Calculated properties

Rb₂LiPuF₆ [Fm3̄m] | r²SCAN shifted to the HSE06 gap | refractive index at long wavelengths 1.49 | electronic permittivity 2.22 | refractive index at 589 nm 1.50 | Abbe number 81 | onset of direct absorption at 1 per μm 4.47 eV | calculated onset above band gap 0.42 eV
C13H13BrN2O3 [P-1] | r²SCAN+rVV10 shifted to the HSE06 gap | refractive index at long wavelengths 1.74 | electronic permittivity 3.02 | refractive index at 589 nm 1.77 | birefringence at long wavelengths 0.201 | birefringence at 589 nm 0.221 | Abbe number 29